monoclinic V$_{4}$Cr$_{3}$MnO$_{16}$ in #10; r²SCAN+U; formation enthalpy: -2.3 eV atom⁻¹
triclinic C$_{18}$H$_{10}$N$_{2}$O in #2; r²SCAN+rVV10; energy above hull (E$_{hull}$): 280 meV per atom; cohesive energy per atom: 5.57 eV atom⁻¹; crystal density: 1.45 g cm⁻³
orthorhombic TlAu$_{3}$Cs$_{2}$ in #51; r2SCAN meta-GGA; cell volume per atom: 32 Å3/atom
trigonal Mn$_{2}$CaP$_{2}$ in #164; GGA-PBEsol; calculated VBM–CBM gap: 0.0 eV
SrCa4MgSe6 in C2/m; GGA-PBEsol; directionally averaged hole effective mass (harmonic mean): 0.378 m_e; median of the energy distribution of optical transitions: 5.455 eV
triclinic C$_{18}$H$_{28}$CoN$_{6}$O$_{12}$ in #2; r²SCAN+rVV10; electron density-of-states effective mass: 8.7 m_e; effective density of states in the conduction band at 300 K: 6.5e+20 cm^-3; energy of the next same-spin conduction band above the lowest conduction band: 0.00 eV; energy separation to the opposite-spin conduction band minimum: 0.00 eV; m$_{dh}$*: 11 m_e; effective valence band density of states (300 K): 8.7e+20 cm^-3
akimotoite (MgSiO3) in R-3, Al on Si's site; r²SCAN with HSE06 band edges (remark: further charges may be stable); (0/1−) thermodynamic transition level above the valence band edge: 1.84 eV; (0/1−) thermodynamic transition level below the conduction band edge: 6.30 eV
trigonal TiCrBr$_{6}$ in #163; r²SCAN+U+rVV10; magnetic moment: 0.0 Bohr magnetons per atom
HfZr3Ru4 in R-3m; r2SCAN meta-GGA; d$_{NN}$(Zr–Ru): 2.80 Å; d$_{NN}$(Hf–Ru): 2.81 Å
monoclinic Sr$_{2}$AgB$_{2}$O$_{6}$ in #12; HSE06 hybrid DFT; calculated VBM–CBM gap: 2.1 eV
tetragonal ThRb$_{2}$I$_{2}$Cl$_{4}$ in #139; r²SCAN+rVV10; energy above hull (E$_{hull}$): 60 meV per atom; cohesive energy per atom: 3.95 eV atom⁻¹; crystal density: 3.99 g cm⁻³; ΔE$_{f}$ with SOC: -2.154 eV atom⁻¹
orthorhombic ordered NbW$_{0.5}$Mo$_{1.5}$ in #65, (010)-oriented surface, 20.2 Å thick layer; PET-OMAD-S (machine-learned potential); surface energy per unit area: 3.0 J m-2
orthorhombic PdK$_{2}$S$_{2}$ in #71, temp. 600 K; r2SCAN meta-GGA; cutoff frequency for 50% of the phonon heat transport in 100 nm grains: 72 cm-1; cutoff frequency for 90% of the phonon heat transport in 100 nm grains: 149 cm-1
Ca3GeO in Pnma, at 300 K; r2SCAN meta-GGA; grain-interior phonon thermal conductivity parallel to a at 100 nm grain size: 2.7 W/m-K; intragrain lattice thermal conductivity along b for a grain size of 100 nm: 2.4 W/m-K; intragrain lattice thermal conductivity along c for a grain size of 100 nm: 2.7 W/m-K
LiInS2 in Pna21; r²SCAN+rVV10; crystal density: 3.42 g cm⁻³; formation energy ΔE$_{cp}$ relative to the most competing phases: -47 meV per atom; cohesive energy per atom: 3.73 eV atom⁻¹; vs observed: density 3.44 g/cm³ (single crystal, annealed, rose-coloured)
BaAs3 in C2/m; optB86b-vdW; magnetic moment: 0.0 Bohr magnetons per atom